Formula & Space group & Case & Method & Result \\
\hline
RbS$_5$SiTa & P$\bar{1}$ & - & HSE & calculated band gap 1.57 eV \\
CrO$_7$RbV$_2$ & P2/c & - & r²SCAN+U & hole mass (along c) 7.7 m_e; hole mass (along b) 9.4 m_e \\
AgNiGaF6 & P-31c & at 600 K & r²SCAN+U & median speed (heat carriers along the best direction) 1.5 km/s; median lifetime (heat carriers along the best direction) 1.6 ps \\
Cu2MgTe3 & P21/m & - & r²SCAN+rVV10 & mean Bader charge (Cu) 0.06 e; mean Bader charge (Mg) 1.62 e; mean Bader charge (Te) -0.58 e \\